1. Cu2ZnMnTe4 [I-42m], at 300 K: r2SCAN+rVV10 cutoff frequency for 50% of the phonon heat transport 28 cm^-1, cutoff frequency for 90% of the phonon heat transport 73 cm^-1